{"compound": "BaCdPo2", "space_group": "Pnma", "system": "(103) surface", "method": "r2SCAN+rVV10", "remark": "perhaps lowered by a distortion", "surface energy [J/m2]": 0.48}
{"compound": "wurtz-stannite Cu2MgSiSe4", "method": "r²SCAN", "energy separation ΔE to the next valence band [eV]": 0.11}
{"compound": "RbMnSb", "space_group": "P4/nmm", "method": "r2SCAN+rVV10", "magnitude of m_s(Mn) with SOC [Bohr magnetons]": 4.27}
{"compound": "Tl2NpO2F4", "space_group": "C2/m", "method": "r2SCAN shifted to the HSE06 gap", "n (λ = 589 nm, E at 33° to c)": 1.78, "refractive index n_b at 589 nm": 1.80, "refractive index at 589 nm in a direction 35° from the a axis": 1.93}
{"compound": "LiCa2YHf3ZrO12", "space_group": "P4_1", "system": "(110) surface", "method": "r²SCAN", "surface energy [J/m2]": 1.45}
{"compound": "YBiNi2O6", "space_group": "R3", "method": "r2SCAN+U", "m* of holes parallel to the (001) plane [m0]": 6.8, "hole effective mass along [001] [m0]": 4.7}
{"compound": "Sc2Te3", "space_group": "C2/m", "system": "electrons", "method": "r2SCAN + SOC", "remark": "The undoped crystal's own electrons and holes change the coefficient by 10 μV/K or more up to 10²⁰ per cm³ at 300 K, up to 10²⁰ at 600 K and up to 10²⁰ at 900 K, and the second set's often at heavier doping and lower temperature too. Those values hang on the overlap, and on giving electrons and holes the same relaxation time. r2SCAN can close a real gap. HSE06 gives these bands a gap of 0.22 eV", "Seebeck coefficient S at T = 900 K and doping concentration 1e+18 cm⁻³ [uV/K]": -15, "Seebeck coefficient S at T = 900 K and doping concentration 1e+19 cm⁻³ [uV/K]": -23, "Seebeck coefficient S at T = 900 K and doping concentration 1e+20 cm⁻³ [uV/K]": -92, "Seebeck coefficient S at T = 900 K and doping concentration 1e+21 cm⁻³ [uV/K]": -89}
{"compound": "Al (110)/1L-InSe contact", "method": "r2SCAN+rVV10", "work per unit area to rigidly separate the interface [J/m2]": 0.453, "interfacial spacing [angstrom]": 2.70, "WF of the contact [eV]": 4.07}
{"compound": "AgCdCl4", "space_group": "P2_1/c", "method": "r2SCAN+rVV10", "shortest Ag–Cl distance [angstrom]": 2.47, "shortest Cd–Cl distance [angstrom]": 2.59}
{"compound": "AlGaSe3", "space_group": "Cc", "method": "r²SCAN", "orientationally averaged electronic relative permittivity ε_r,∞": 5.064, "direction-averaged n(0)": 2.250}
{"compound": "NaCu(SO4)F", "space_group": "C2/c", "method": "r2SCAN+U", "main component V_zz of the EFG tensor at Na [×10²¹ V/m²]": 1.32, "EFG asymmetry parameter η at the Na site": 0.97, "magnitude of C_Q(Na) [MHz]": 3.33, "highest Na NQR frequency [MHz]": 1.91, "main component V_zz of the EFG tensor at Cu [×10²¹ V/m²]": -21.1, "EFG asymmetry parameter η at the Cu site": 0.29}
{"compound": "ZnSnAs2 (110) covered by CdSnP2 (110)", "method": "r2SCAN+rVV10", "work of separation [J/m2]": 1.63, "shortest cross-interface distance d_min [angstrom]": 2.37, "potential step due to the interface dipole [eV]": 0.04}
{"compound": "BaPtN", "space_group": "P42/mmc", "system": "neutral O interstitial, 24-atom cell, from the pure elements", "method": "MACE-MPA-0 (machine-learned potential)", "energy of formation [eV]": -1.86}
{"compound": "MgMn2Au3", "space_group": "P4/mmm", "method": "HSE06", "remark": "not the ground state", "ΔH_f [eV atom⁻¹]": -0.45}
{"compound": "HfTi5Ga6", "space_group": "Immm", "method": "r²SCAN", "imaginary part of the interband dielectric function at 3 eV": 15, "imaginary part of the interband dielectric function at 5 eV": 14}
{"compound": "CuSn(NH3)2(OH)6", "space_group": "P-1", "method": "r2SCAN+U+rVV10", "main component V_zz of the EFG tensor at N [×10²¹ V/m²]": -4.58, "EFG asymmetry parameter η at the N site": 0.19, "magnitude of C_Q(N) [MHz]": 2.26, "highest N NQR frequency [MHz]": 1.81, "main component V_zz of the EFG tensor at Cu [×10²¹ V/m²]": -11.1, "EFG asymmetry parameter η at the Cu site": 0.28}
{"compound": "Ca2Ag4Zn3Al", "space_group": "P-4m2", "method": "r2SCAN+SOC", "remark": "doubtful", "DOS within ~0.4 eV of E_F [states/eV per atom]": 0.397}
{"compound": "Na2Pd(SO4)2", "space_group": "P-1", "method": "r2SCAN shifted to the HSE06 gap", "n (λ = 589 nm, E at 20° to c)": 1.56, "refractive index at 589 nm in a direction 28° from the b axis": 1.73, "refractive index at 589 nm in a direction 25° from the a axis": 1.77}
{"compound": "CdHg3Zn3Te7", "space_group": "R3m", "system": "biaxially strained by -1.2% in the (0001) plane", "method": "Stillinger-Weber (force field)", "ΔE vs. the undeformed cell [meV atom⁻¹]": 2.393, "avg. in-plane stress (+ = tension) [GPa]": -1.029}
{"compound": "a-SiO2 covered by Ag", "method": "r²SCAN", "remark": "a learned potential made the glass", "eWF [eV]": 3.985, "Φ_m,vac (separated metal slab) [eV]": 4.031, "unrelaxed W_ad [J/m2]": 0.238}
{"compound": "GdFe6Ga6", "space_group": "Immm", "method": "r²SCAN", "elastic constant C44 [GPa]": 49.8, "elastic constant C55 [GPa]": 72.6, "elastic constant C66 [GPa]": 55.7}
{"compound": "Ba3Ru2IrO9", "space_group": "R-3m", "method": "r²SCAN", "ΔH_f [eV atom⁻¹]": -1.99}
{"compound": "antimony pentoxide (Sb2O5)", "space_group": "C2/c", "system": "electron transport", "method": "HSE06 + SOC", "Seebeck coefficient S at room temperature and doping concentration 1e+18 cm⁻³ [uV/K]": -324, "Seebeck coefficient S at room temperature and doping concentration 1e+19 cm⁻³ [uV/K]": -144, "Seebeck coefficient S at room temperature and doping concentration 1e+20 cm⁻³ [uV/K]": -39}
{"compound": "HfGa2Al", "space_group": "I4/mmm", "method": "r²SCAN", "average Hf Bader charge [e]": 1.01, "average Ga Bader charge [e]": -0.56, "average Al Bader charge [e]": 0.12}